DFT results

Within r²SCAN with HSE06 band edges, the Ba vacancy in BaTi4O9 (No. 59) (at the allowed chemical potentials that minimize its formation energy) is found to have a formation energy with the Fermi level at midgap of 0.90 eV.

Within GLLB-SC, MgSbTe2Br (No. 12) is found to have an electron effective mass m* of 0.29 m₀.

Within r²SCAN+rVV10, Y5AsTe4 (I4/mmm) is found to have a dip position in the reflection spectrum of 530 nm and a reflectance at the dip of 20 %.

Ce2MnO2S2 (No. 12) was studied in r2SCAN, where its energy separation to the next valence band of the same spin equals 0.03 eV.

Dy4Rh7Ge6 (Im-3m) was studied in r2SCAN, where its elastic shear modulus equals 84.6 GPa, its Young modulus equals 213 GPa, its ν equals 0.26, its volumetric mass density equals 10.3 g/cm³, its hydrostatic bulk modulus equals 147 GPa and its universal elastic anisotropy (A_U) equals 0.09.

Within r2SCAN, Ti4GaGeN2 (No. 187) is found to have an imaginary part of the dielectric constant due to interband transitions at 3 eV of 12 and an imaginary part of the dielectric constant due to interband transitions at 5 eV of 9.7.

Within r²SCAN + spin-orbit coupling, 1T-HfS2 (remark: The undoped crystal's own electrons and holes change the coefficient by 10 μV/K or more up to 10¹⁸ per cm³ at 900 K, and the second set's often at heavier doping and lower temperature too. Those values hang on the gap, and on giving electrons and holes the same relaxation time. r2SCAN usually makes a gap too narrow. HSE06 gives these bands a gap of 1.84 eV) is found to have an intrinsic carrier density at 600 K of 6.1e+14 per cm³ and an intrinsic carrier density at 900 K of 8.3e+16 per cm³.

La9In3C2 (No. 164) was studied in r2SCAN (remark: metallic, and in good metals electrons carry most of the heat), where its ratio of bulk modulus to shear modulus equals 1.42, its v_l equals 3.67 km/s, its transverse sound velocity equals 2.21 km/s, its average speed of sound equals 2.44 km/s, its Debye temperature T_D equals 234 K and its minimum lattice contribution to the thermal conductivity equals 0.47 W/mK.

Zr5Ti5Sn6 (No. 38) was studied in r2SCAN, where its ρλ along the worst axis equals 38.0 ×10⁻¹⁶ Ω m².

Electron transport in Be2Sn2As3P (No. 5) was studied in r²SCAN + spin-orbit coupling (remark: The undoped crystal's own electrons and holes change the coefficient by 10 μV/K or more up to 10¹⁸ per cm³ at 900 K, and the second set's often at heavier doping and lower temperature too. Those values hang on the gap, and on giving electrons and holes the same relaxation time. r2SCAN usually makes a gap too narrow. HSE06 gives these bands a gap of 1.26 eV), where its peak thermoelectric power factor per relaxation time at room temperature equals 13 ×10¹⁰ W/(m K² s), its peak thermoelectric power factor per relaxation time at 600 K equals 46 ×10¹⁰ W/(m K² s) and its peak thermoelectric power factor per relaxation time at 900 K equals 90 ×10¹⁰ W/(m K² s).

Within r2SCAN, BaThN2 (No. 194) is found to have a Ba-site V_zz of -24.9 ×10²¹ V/m², an EFG asymmetry parameter η at the Ba site of 0.00, an abs(C_Q) for Ba of 142 MHz, a highest NQR transition frequency for Ba of 71.1 MHz, a Th-site V_zz of 39.7 ×10²¹ V/m² and an EFG asymmetry parameter η at the Th site of 0.00.

SrCu7F12 (No. 71) was studied in r²SCAN+U, where its magnetization equals 0.15 T and its electron spin polarisation at ε_F equals -100 %.

The (011) surface of NaSrSb (Pnma) was studied in r2SCAN, where its surface formation energy equals 0.58 J/m^2.

YTaN2 (P63/mmc) was studied in r2SCAN, where its Y-site V_zz equals -4.72 ×10²¹ V/m², its EFG asymmetry parameter η at the Y site equals 0.00, its Ta-site V_zz equals 1.43 ×10²¹ V/m², its EFG asymmetry parameter η at the Ta site equals 0.00, its abs(C_Q) for Ta equals 109 MHz and its highest NQR transition frequency for Ta equals 23.5 MHz.

Within r2SCAN, HfNb11 (No. 65) is found to have a ρλ along the worst axis of 7.76 ×10⁻¹⁶ Ω m².

Within r2SCAN, MnCu4Al (No. 65) is found to have a first-neighbor distance r(Cu–Cu) of 2.49 angstrom, a NN Cu–Al separation of 2.54 angstrom and a NN Mn–Cu separation of 2.54 angstrom.